Q: What does r2SCAN give for lanthanum platinum chloride (LaPtCl) (R-3m)?
A: The r2SCAN-calculated gap in the absence of spin-orbit effects is 1.30 eV.

Q: What does HSE06 + spin-orbit coupling give for conduction-band electrons in lutetium bismuth oxide (LuBiO3) (C2/c)?
A: The maximum power factor per unit relaxation time (PF/τ) for Seebeck magnitudes ≥ 100 μV/K at 300 K is 3.6 ×10¹⁰ W/(m K² s) and the maximum power factor per unit relaxation time (PF/τ) for Seebeck magnitudes ≥ 100 μV/K at 600 K is 14 ×10¹⁰ W/(m K² s).

Q: What does r2SCAN give for palladium copper silicide (Pd8CuSi2) (C2/m)?
A: The optical absorption per unit volume of a small spherical particle in water between 400 and 700 nm is 20 μm²/μm³ and the optical absorption per unit volume of a small spherical particle in water between 700 and 1350 nm is 5.2 μm²/μm³.

Q: What does HSE06 give for strontium calcium magnesium bromide (SrCa2MgBr8) (P2/m)?
A: The calculated E_gap is 5.3 eV.

Q: What does r2SCAN give for Sm2Co3Ga9 (Cmcm)?
A: The formation enthalpy is -0.5 eV atom⁻¹.

Q: What does r²SCAN+rVV10 give for cesium sodium zinc arsenide (Cs2Na2ZnAs2) (R-3m)?
A: The energy above hull (E_hull) is 72 meV per atom, the cohesion energy is 2.16 eV atom⁻¹ and the density ρ is 3.49 g/cc.

Q: What does r²SCAN+U give for fergusonite cerium niobate?
A: The hole mass 5° off the bc-plane normal is 17 mₑ, the hole eff. mass (b direction) is 24 mₑ and the m* of holes at 5° from the c-axis is 38 mₑ.

Q: What does HSE06 give for Cd2MgS2Se (Imm2) (at 1 GPa)?
A: The average volume per atom is 25 Å³/atom.

Task: estimate the r²SCAN + spin-orbit coupling result for lead yttrium indium chloride (PbYInCl6) (P-31c).
Answer: magnitude of the valence-band spin splitting 0.00 meV, k-linear spin-splitting coefficient of the valence band 0.00 eV Å, spin splitting of the conduction band 0.00 meV and k-linear conduction-band spin-splitting coefficient 0.00 eV Å

Task: estimate the r²SCAN+rVV10 result for Ga2O3 (100) (C2/m)/GaAs (110) (F-43m).
Answer: separation work 0.336 J/m², smallest cross-interface atomic separation 3.00 Å and interface dipole potential 0.521 eV

Q: What does r²SCAN+rVV10 give for silver dissolved at low concentration in rhombohedral antimony (R-3m) (remark: it replaces Sb)?
A: The solution energy relative to the elemental solute is 0.84 eV, the solution energy E_sol at solute saturation is 0.84 eV and the solute-induced volume change is -16.6 Å³ per solute atom.

Q: What does LAK give for Si2H2Cl4 (P2_1/c) (+1.5% uniaxial strain along [001], other dimensions held)?
A: The calculated E_gap is 5.2 eV.

Task: estimate the HSE06 + spin-orbit coupling result for conduction-band electrons in SrCa6O17P4 (R-3m).
Answer: thermopower at 900 K for a doping level of 1e+18 cm⁻³ -564 μV K⁻¹, thermopower at 900 K for a doping level of 1e+19 cm⁻³ -367 μV K⁻¹, thermopower at 900 K for a doping level of 1e+20 cm⁻³ -180 μV K⁻¹ and thermopower at 900 K for a doping level of 1e+21 cm⁻³ -46 μV K⁻¹

Q: What does r2SCAN give for lanthanum copper iridium oxide (La2CuIrO6) (P2_1/c)?
A: The d ln M/d ln V is -0.02 and the K is 145 GPa.

Task: estimate the r2SCAN result for Nb5MoSb2 (I4/mcm).
Answer: formation enthalpy -0.1 eV atom⁻¹

Task: estimate the HSE06+D3(BJ) result for TiVTaS6 (P3m1).
Answer: formation enthalpy -1.3 eV atom⁻¹